Calculated properties

## C2H9BKN in P2_1/c, #14, C vacancy (V_C), defect on 4e at 0.35, 0.19, 0.96, at the chemical potentials of the phases the host would decompose to
r2SCAN+rVV10 with HSE06 band edges results
energy of formation for net charge 0 with the electron chemical potential at the VBM: 0.45 eV
energy of formation for net charge -2 with the electron chemical potential at the VBM: 10.96 eV

## FeRh2 in I4_1/amd, #141
r2SCAN results
average QTAIM atomic volume of Fe: 10.3 Å3
average QTAIM atomic volume of Rh: 14.9 Å3

## Cu(IO3)2·2H2O in P2_1/c, #14, for T = 300 K
r2SCAN+rVV10 results
median heat-carrier MFP: 15 nm
v_median of heat-carrying phonons: 2.2 km s⁻¹
median lifetime of heat-carrying phonons: 7.0 ps

## Na5CoO2Te in P4/mmm, #123
HSE06 results
calculated band gap: 2.57 eV

## CaSn2As2 in R-3m
r2SCAN+rVV10 results
K0: 50 GPa

## FeSi2, (110) film, about 8 Å thick, with Co for the outermost Fe
WC results
near-Fermi-level density of states (DOS, window half-width ≈ 0.2 eV): 0.767 states/eV per atom

## TaNiTe5 in Cmcm
r2SCAN+rVV10 results
density of states at the Fermi level with spin-orbit coupling: 0.29 per eV per atom

## Zr2Ti3Ir in R-3m, #166
r2SCAN results
magnitude of the Ti quadrupole coupling constant: 16.7 MHz
highest Ti NQR frequency: 3.50 MHz